DFT results

TiVMo4 [C2/m] was studied in DFT-r2SCAN, where its bulk resistivity times mean free path along the axis where the product is largest equals 10.9 ×10⁻¹⁶ Ω m².
YTa2Ru3 [P4/mmm] was studied in DFT-r2SCAN, where its bulk resistivity times mean free path along the axis where the product is largest equals 114 ×10⁻¹⁶ Ω m².
Within DFT-r2SCAN, Pd2AuSn2 [P-3m1] is found to have a bulk resistivity times mean free path along the axis where the product is largest of 21.2 ×10⁻¹⁶ Ω m².
Within DFT-r2SCAN, SrPdZn2Al [Imm2] is found to have a bulk resistivity times mean free path along the axis where the product is largest of 25.3 ×10⁻¹⁶ Ω m².
Within DFT-r2SCAN, Gd2PtAl4Ge2 [I4/mmm] is found to have a bulk resistivity times mean free path along the axis where the product is largest of 104 ×10⁻¹⁶ Ω m².
CaMg2Si2 [I4/mmm] was studied in DFT-r2SCAN, where its bulk resistivity times mean free path along the axis where the product is largest equals 28.2 ×10⁻¹⁶ Ω m².
Within DFT-r2SCAN, HfNbMn4 [P-3m1] is found to have a bulk resistivity times mean free path along the axis where the product is largest of 37.9 ×10⁻¹⁶ Ω m².
CaCuSn3 [Cmmm] was studied in DFT-r2SCAN, where its bulk resistivity times mean free path along the axis where the product is largest equals 60.0 ×10⁻¹⁶ Ω m².
Ni4RhPt [P4/mmm] was studied in DFT-r2SCAN, where its bulk resistivity times mean free path along the axis where the product is largest equals 8.21 ×10⁻¹⁶ Ω m² and its current spin polarization equals 23 %.
Within DFT-r2SCAN, SrCa2Ga2 [P4/mbm] is found to have a bulk resistivity times mean free path along the axis where the product is largest of 40.9 ×10⁻¹⁶ Ω m².
Mn3Pd12Sb [P4/mmm] was studied in DFT-r2SCAN, where its bulk resistivity times mean free path along the axis where the product is largest equals 23.9 ×10⁻¹⁶ Ω m² and its current spin polarization equals 4 %.
Within DFT-r2SCAN, W2IrPt [Pmm2] is found to have a bulk resistivity times mean free path along the axis where the product is largest of 16.8 ×10⁻¹⁶ Ω m².
Sr3In5 [Cmcm] was studied in DFT-r2SCAN, where its bulk resistivity times mean free path along the axis where the product is largest equals 80.1 ×10⁻¹⁶ Ω m².
CaAg4Ga2 [R-3m] was studied in DFT-r2SCAN, where its bulk resistivity times mean free path along the axis where the product is largest equals 19.8 ×10⁻¹⁶ Ω m².
CaGdNi2P2 [P63/mmc] was studied in DFT-r2SCAN, where its bulk resistivity times mean free path along the axis where the product is largest equals 179 ×10⁻¹⁶ Ω m² and its current spin polarization equals 3 %.
SrNiPdGa2 [I-4m2] was studied in DFT-r2SCAN, where its bulk resistivity times mean free path along the axis where the product is largest equals 14.8 ×10⁻¹⁶ Ω m².
Within DFT-r2SCAN, Ca3Ag2Zn [Cmmm] is found to have a bulk resistivity times mean free path along the axis where the product is largest of 10.9 ×10⁻¹⁶ Ω m².
Mg3Au2Zn2P4 [P-3m1] was studied in DFT-r2SCAN, where its bulk resistivity times mean free path along the axis where the product is largest equals 134 ×10⁻¹⁶ Ω m².
LaY4Au5 [P4/mmm] was studied in DFT-r2SCAN, where its bulk resistivity times mean free path along the axis where the product is largest equals 26.4 ×10⁻¹⁶ Ω m².
Within DFT-r2SCAN, YPd5Sn2 [Immm] is found to have a bulk resistivity times mean free path along the axis where the product is largest of 29.4 ×10⁻¹⁶ Ω m².
Ca2Cu2Ag [C2/c] was studied in DFT-r2SCAN, where its bulk resistivity times mean free path along the axis where the product is largest equals 21.3 ×10⁻¹⁶ Ω m².
Within DFT-r2SCAN, ZrIrIn [P-62m] is found to have a bulk resistivity times mean free path along the axis where the product is largest of 48.8 ×10⁻¹⁶ Ω m² and a current spin polarization of 15 %.
Within DFT-r2SCAN, Ni2PdSi [Cmcm] is found to have a bulk resistivity times mean free path along the axis where the product is largest of 12.1 ×10⁻¹⁶ Ω m².
Hf3CBi [Cmcm] was studied in DFT-r2SCAN, where its bulk resistivity times mean free path along the axis where the product is largest equals 30.4 ×10⁻¹⁶ Ω m².
La2Co5Ni5 [Pmmm] was studied in DFT-r2SCAN, where its bulk resistivity times mean free path along the axis where the product is largest equals 18.6 ×10⁻¹⁶ Ω m² and its current spin polarization equals 45 %.
La14Ru3Pt6 [P3m1] was studied in DFT-r2SCAN, where its bulk resistivity times mean free path along the axis where the product is largest equals 40.9 ×10⁻¹⁶ Ω m².
Within DFT-r2SCAN, Y4CuPSe2 [P2/m] is found to have a bulk resistivity times mean free path along the axis where the product is largest of 34.3 ×10⁻¹⁶ Ω m².
Within DFT-r2SCAN, MgHfZr2 [R-3m] is found to have a bulk resistivity times mean free path along the axis where the product is largest of 34.5 ×10⁻¹⁶ Ω m².
ScNi6Ge4 [P-6m2] was studied in DFT-r2SCAN, where its bulk resistivity times mean free path along the axis where the product is largest equals 22.9 ×10⁻¹⁶ Ω m².
Within DFT-r2SCAN, Sc2MgInN [P4/mmm] is found to have a bulk resistivity times mean free path along the axis where the product is largest of 138 ×10⁻¹⁶ Ω m².
Y2ScS3 [P-3m1] was studied in DFT-r2SCAN, where its bulk resistivity times mean free path along the axis where the product is largest equals 11.0 ×10⁻¹⁶ Ω m².
Within DFT-r2SCAN, MgAu2Sn [Cmcm] is found to have a bulk resistivity times mean free path along the axis where the product is largest of 15.7 ×10⁻¹⁶ Ω m².